DFT results

With PBEsol, we obtain for Rh2PtGa (P4/mmm) a stiffness matrix element C13 of 224.2 GPa, a stiffness matrix element C33 of 304.9 GPa, a stiffness matrix element C44 of 141.8 GPa, an orientationally averaged unscreened plasma frequency of 5.569 eV, a Drude plasma frequency for light polarized in the basal plane of 5.344 eV and a Drude plasma energy ħω_p along the c axis of 5.992 eV.

With r2SCAN, we obtain for VIrP (Pnma) a V-site V_zz of 2.58 ×10²¹ V/m², a quadrupole asymmetry parameter for vanadium of 0.73, a magnitude of e²qQ/h at the V site of 3.25 MHz, a highest-frequency V NQR line of 0.657 MHz, a P-site V_zz of -1.33 ×10²¹ V/m² and a quadrupole asymmetry parameter for phosphorus of 0.46.

Calculations on Pd3Nb2S8 (P-3m1) with HSE06+D3(BJ) yield a mean atomic volume of 23 Å³/atom.

Calculations on LaMgRhSn2 (P4/nmm) with r2SCAN yield a ħω_p (intraband, unscreened) of 4.05 eV, a minimum Drude plasma frequency over polarization directions of 2.30 eV, an energy of the lowest-lying plasmon of 12.65 eV, a negative of the ratio of the real to the imaginary part of the permittivity at 633 nm of 0.04, a percentage of solar radiation absorbed by an opaque slab of 47 % and a light transmittance τ_v of a 10 nm layer of 29 %.

Calculations on NiPtO3 (C2/m) with r2SCAN+U yield a B_0 of 121 GPa.

Calculations on RbErO2 (R-3m) with r2SCAN (remark: without LO-TO splitting) yield an ω_max(Γ) of 492 1/cm.

Calculations on YSBr (Pmmn) with r2SCAN+rVV10 yield an average partial charge on yttrium by Bader partitioning of 2.06 e, an average partial charge on sulfur by Bader partitioning of -1.35 e and an average partial charge on bromine by Bader partitioning of -0.71 e.

With r2SCAN, we obtain for LaAgAsO (P4/nmm) an As 4s orbital occupancy per atom of 1.7, a centroid of the occupied As 4s PDOS (E_F = 0) of -10.59 eV, an As 4p orbital occupancy per atom of 3.9, a centroid of the occupied As 4p PDOS (E_F = 0) of -2.17 eV, an O 2p orbital occupancy per atom of 4.7 and a centroid of the occupied O 2p PDOS (E_F = 0) of -3.44 eV.

With PBEsol, we obtain for La4Sc2O9 (P3m1) a frequency of the lowest Γ-point optical mode (negative values denote imaginary frequencies) of 51.09 1/cm, a direction-averaged optical dielectric constant of 5.064, a long-wavelength refractive index n_∞ averaged over polarisation directions of 2.250 and a signed birefringence (n_ε − n_ω) of -0.046.

Calculations on the (010) surface of Co3WN4 (Pmn21) with r2SCAN yield a surface energy of 1.0 J/m^2.

With HSE06, we obtain for In_i in In3AsSe6 (P-1) a trap level E_t − E_v (+1/+3) of 0.70 eV and a trap depth E_c − E_t (+1/+3) of 0.72 eV.

With r2SCAN+U, we obtain for Sr2Cr3O8 (P-1) a shear modulus of 48.5 GPa, a modulus of elasticity of 129 GPa, a transverse contraction ratio of 0.33, a ρ of 4.62 g/cm3, an inverse volume compressibility of 126 GPa and a universal elastic anisotropy (A_U) of 1.8.